quartz-type BAsO4 in P3121, holes by HSE06+SOC (remark: The holes are so heavy that they may hop rather than move in bands, which the calculation assumes) → highest power factor over relaxation time (300 K) 22 ×10¹⁰ W/(m K² s), highest power factor over relaxation time (600 K) 22 ×10¹⁰ W/(m K² s), highest power factor over relaxation time (900 K) 20 ×10¹⁰ W/(m K² s)
Sc₂Se₃O₁₀ in P2₁/c, free holes by HSE06 (remark: The holes are so heavy that they may hop rather than move in bands, which the calculation assumes) → highest power factor over relaxation time (300 K) 6.7 ×10¹⁰ W/(m K² s), highest power factor over relaxation time (600 K) 7.0 ×10¹⁰ W/(m K² s), highest power factor over relaxation time (900 K) 6.6 ×10¹⁰ W/(m K² s)
ScBi₃O₆ in R3̄, free holes by HSE06+SOC → highest power factor over relaxation time (300 K) 13 ×10¹⁰ W/(m K² s), highest power factor over relaxation time (600 K) 15 ×10¹⁰ W/(m K² s), highest power factor over relaxation time (900 K) 16 ×10¹⁰ W/(m K² s)
defect chalcopyrite mercury gallium telluride, free holes by HSE06+SOC → highest power factor over relaxation time (with a coefficient of at least 100 microvolt per K, 300 K) 4.0 ×10¹⁰ W/(m K² s), highest power factor over relaxation time (with a coefficient of at least 100 microvolt per K, 600 K) 19 ×10¹⁰ W/(m K² s)